Computed values

formula	space group	theory	result
MgHfN2	P3m1	r²SCAN	volume of the conventional unit cell 49.69 Å³; number of formula units Z 1
α-cristobalite GeO2	P41212	PET-OMat-S (machine-learned potential)	volume of the conventional unit cell (Z = 4) 188.9 Å³; volume per atom 15.74 Å³
BaInSiH	R-3m	r2SCAN+rVV10	volume of the conventional unit cell (hexagonal axes) 1155 Å³; number of formula units Z 12; volume per atom 24.07 Å³
tetragonal LiBaV2F11	No. 87	PBE+U	volume of the conventional unit cell 712.8 Å³; number of atoms in the cell 60
orthorhombic KUCuTe3	No. 63	LDA	volume of the conventional unit cell 695.6 Å³; number of formula units Z 4
rhombohedral Cs2SeBr3I3	No. 160	SevenNet-l3i5 (machine-learned potential)	volume of the conventional unit cell (hexagonal axes) 1176 Å³; number of formula units Z 3
trigonal BaBeSe2	No. 156	PET-OMat-S+D3(BJ) (machine-learned potential)	volume of the conventional unit cell (Z = 1) 113.6 Å³
Be2C	Fm-3m	PET-OMAD-S (machine-learned potential)	volume of the conventional unit cell (12 atoms) 80.33 Å³
monoclinic MgBrAt	No. 12	r2SCAN+D3(BJ)	volume of the conventional unit cell (Z = 4) 387.6 Å³
tetragonal ordered AuBr0.5I0.5	No. 113	PET-MAD-S 1.6+D3(BJ) (machine-learned potential)	volume of the conventional unit cell 235.4 Å³; number of atoms in the cell 8
cubic Li2PdIn	No. 216	PET-OMAD-S (machine-learned potential)	volume of the conventional unit cell (Z = 4) 251.5 Å³
orthorhombic TiHf6Zr2	No. 38	PET-OMAD-S (machine-learned potential)	volume of the conventional unit cell (18 atoms) 379.7 Å³; volume per atom 21.09 Å³
triclinic NiV3S6	No. 2	r²SCAN	volume of the conventional unit cell (10 atoms) 167.1 Å³
Zr2TiNb6	Fmmm	r2SCAN+D3(BJ)	volume of the conventional unit cell 671.5 Å³; number of formula units Z 4
tetragonal ordered Ta0.875Nb0.125	No. 139	MACE-MPA-0 (machine-learned potential)	volume of the conventional unit cell (16 atoms) 292.7 Å³; volume per atom 18.29 Å³
orthorhombic Hg3SSeTe	No. 44	Stillinger-Weber (force field)	volume of the conventional unit cell 345.3 Å³; number of formula units Z 2; volume per atom 28.78 Å³